r²SCAN gives Y2Ir3PdGe4 (P-4m2) a mean Bader charge (Y) of 1.82 e, a mean Bader charge (Ir) of -1.35 e, a mean Bader charge (Pd) of -0.51 e and a mean Bader charge (Ge) of 0.23 e.